Simulation summary

Mn3Fe3Te2O16 [P1] was studied in r2SCAN+U, where its average partial charge on manganese by Bader partitioning equals 1.95 e, its average partial charge on iron by Bader partitioning equals 1.94 e, its average partial charge on tellurium by Bader partitioning equals 3.41 e and its average partial charge on oxygen by Bader partitioning equals -1.16 e.
Y2ScHf3N6 [C2/m] was studied in r²SCAN, where its shortest Hf–N bond length equals 2.21 Å, its shortest Sc–N bond length equals 2.34 Å and its shortest Y–N bond length equals 2.37 Å.
Within HSE06, IrNiFe2Ag3 [Cm] is found to have a mean atomic volume of 15.2 Å3/atom.
Within r2SCAN+rVV10, C14H6F8Si [C2/c] is found to have a conduction-band effective mass at 23° from the c axis of 1.6 mₑ, an effective mass mn* for electrons 4° away from [101] of 2.7 mₑ and an effective electron mass in the b direction of 44 mₑ.
Within r²SCAN, CeIrGe [Pnma] (remark: metallic, and in good metals electrons carry most of the heat) is found to have a B/G of 3.15, a longitudinal wave speed cL of 3.95 km/s, a shear wave velocity of 1.87 km/s, a mean sound velocity vm of 2.10 km/s, a Debye temperature θD of 232 K and a minimum lattice thermal conductivity κ_min of 0.59 W/(m·K).
Within r2SCAN with HSE06 band edges, crystalline MoNb on a-Al2O3, with 2 O/nm² at the interface (remark: a learned potential made the glass; doubtful) is found to have a Schottky barrier height for holes of 4.157 eV.
Hf3C2P [P63/mmc] was studied in r²SCAN, where its Im ε_inter at ħω = 3 eV equals 11 and its Im ε_inter at ħω = 5 eV equals 8.4.
Within r²SCAN, BaZnGaAl2 [I4mm] is found to have a magnitude of the Zn quadrupole coupling constant of 1.04 MHz, a highest nuclear quadrupole resonance frequency of zinc of 0.311 MHz, an electric field gradient (EFG) Vzz at gallium nuclei of -0.69 ×10²¹ V/m², a (Vxx − Vyy)/Vzz at the Ga site of 0.00, a magnitude of the Ga quadrupole coupling constant of 2.86 MHz and a highest nuclear quadrupole resonance frequency of gallium of 1.43 MHz.
Sr3Bi2V3O14 [P-1] was studied in r²SCAN, where its electron occupation of the 2p subshell per oxygen atom equals 4.9 and its EF-referenced center of mass of the occupied O 2p partial DOS equals -2.35 eV.
GaIn5As3Sb3 [Pmm2] (+3.6% [100] uniaxial strain, lateral dimensions fixed) was studied in r2SCAN0, where its calculated min. direct gap equals 0.889 eV.
Within r²SCAN, Ca8PtN4 [F-43m] is found to have a hole Fröhlich parameter αh of 0.379, a polaron binding energy for holes of 16 meV and an average longitudinal optical (LO) phonon energy of 43 meV.
YZr8 [P6/mmm] was studied in r²SCAN, where its mass density equals 6.306 g/cm^3, its mean nearest-neighbour distance equals 2.941 Å, its length of lattice vector a equals 8.807 Å, its c-axis lattice parameter equals 3.209 Å and its average nearest-neighbor distance at the 14-coordinate Y site equals 3.375 Å.
Within r²SCAN, Sc4Pd3Zn2 [C2/m] is found to have an average partial charge on scandium by Bader partitioning of 1.52 e, an average partial charge on palladium by Bader partitioning of -1.59 e and an average partial charge on zinc by Bader partitioning of -0.65 e.
Ba3GaBi3 [Cmce] was studied in r2SCAN+rVV10, where its average partial charge on barium by Bader partitioning equals 1.29 e, its average partial charge on gallium by Bader partitioning equals 0.05 e and its average partial charge on bismuth by Bader partitioning equals -1.30 e.
Within HSE06, CaBi2ScO6 [R3] is found to have a maximum absolute local magnetic moment on O (atomic-sphere integration) of 0.18 μ_B and a maximum absolute local magnetic moment on Bi (atomic-sphere integration) of 0.12 μ_B.
Electrons in SiPN3 [P21] was studied in r2SCAN with spin–orbit coupling, where its Seebeck coefficient at 900 K and a carrier concentration of 1e+18 cm⁻³ equals -745 uV/K, its Seebeck coefficient at 900 K and a carrier concentration of 1e+19 cm⁻³ equals -547 uV/K, its Seebeck coefficient at 900 K and a carrier concentration of 1e+20 cm⁻³ equals -351 uV/K and its Seebeck coefficient at 900 K and a carrier concentration of 1e+21 cm⁻³ equals -174 uV/K.
Within r²SCAN, ZrMnZn4 [F-43m] is found to have a K0 of 97 GPa.
Within r²SCAN, Ta2Pt3Se8 [Pbam] is found to have a shear modulus of 19.0 GPa, a Young's modulus of elasticity of 47.1 GPa, a Poisson's ratio (μ) of 0.24, a mass density of 8.63 g/cm^3, a bulk modulus of elasticity of 26.7 GPa and a universal anisotropy index A^U of 2.9.
AlBP2 [R3m] (at p = 1.5 GPa) was studied in PET-OMAD-S (machine-learned potential), where its mean atomic volume equals 15.6 Å3/atom.
LiVF6 [Fm-3m] was studied in PET-MAD-S 1.6 (machine-learned potential), where its mean atomic volume equals 13.6 Å3/atom.
cubic dirhodium phosphide (110)/cubic silver iodide (110) was studied in r2SCAN+rVV10 (remark: this method failed a lab check: work of separation), where its separation work equals 0.99 J/m2.
Within r²SCAN, Ti2RuCu2 [I4/mmm] is found to have an E_f of -0.39 eV/atom.
Within DD-RSH-CAM, AgSc2AsSe2 [I-4m2] is found to have a calculated band gap of 2.38 eV.
Within r²SCAN, TaOsSb [F-43m] is found to have an E_f of -0.34 eV/atom.